Calculated properties

HfGeS3 in No. 161 / HSE06, on the structure from r2SCAN+rVV10 / electronic contribution to the relative permittivity at the HSE06 level 10.18
TiPoO4 in Cmc21 / HSE06, on the structure from r2SCANh / electronic contribution to the relative permittivity at the HSE06 level 5.53
La2CaSe4 in No. 122 / HSE06, on the structure from HSEsol / electronic contribution to the relative permittivity at the HSE06 level 7.52
SnGeTe2 in P63mc / HSE06, on the structure from r2SCAN+rVV10 / electronic contribution to the relative permittivity at the HSE06 level 22.07